Computed values

rhombohedral BaCaPI in R3m was studied in r2SCAN+rVV10 shifted to the HSE06 gap, where its n∞ equals 2.36, its ion-clamped dielectric constant equals 5.59, its n at 589 nm equals 2.67, its birefringence in the long-wavelength limit equals 0.003, its birefringence value (Δn) at λ = 589 nm equals 0.054 and its direct absorption edge (α = 1 μm⁻¹) equals 2.28 eV.
Within r2SCAN shifted to the HSE06 gap with spin–orbit coupling, monoclinic Ba₂BiTaS₆ (barium bismuth tantalum sulfide) in C2/m is found to have a n∞ of 3.29, an ion-clamped dielectric constant of 10.8, a n at 589 nm of 3.83, a birefringence in the long-wavelength limit of 0.110, a birefringence value (Δn) at λ = 589 nm of 0.272 and a direct absorption edge (α = 1 μm⁻¹) of 1.42 eV.